[r2SCAN meta-GGA] SnGe (P-1), neutral Ge vacancy defect (site 2 of 3), supercell size: 24 atoms, chemical potential limit: Ge-rich: ΔEf = 1.74 eV
[r2SCAN meta-GGA] KSb4F13 (I-4), neutral F vacancy defect (site 3 of 4), 36 atoms per supercell, pure elements as reference: ΔEf = 4.82 eV
[HSE06 hybrid DFT] Hg2RbF5 (Immm), neutral interstitial Li atom, 32 atoms per supercell, pure elements as reference (remark: doubtful: it includes the strain energy of another functional's geometry): ΔEf = -2.81 eV
[DFT (PBEsol)] Pt5ZrAs (P4/mmm), neutral Pt interstitial, 28 atoms per supercell, pure elements as reference: ΔEf = 2.20 eV
[OFR2] HfTiSnS6 (P3m1), neutral Hf vacancy, 36-atom cell, from the pure elements (remark: doubtful: it includes the strain energy of another functional's geometry): ΔEf = 9.31 eV
[r2SCAN meta-GGA] AlZn3Zr4 (P4/mmm), neutral interstitial B atom, 32 atoms per supercell, pure elements as reference: ΔEf = 0.05 eV
[r2SCAN meta-GGA] In6AsSb5 (P4mm), neutral As-on-Sb antisite (site 2 of 5), 24 atoms per supercell, pure elements as reference (remark: doubtful: it includes the strain energy of another functional's geometry): ΔEf = -0.05 eV
[r2SCAN meta-GGA] NbCu3Se3Te (R3m), neutral Te vacancy defect, 32 atoms per supercell, pure elements as reference: ΔEf = 3.62 eV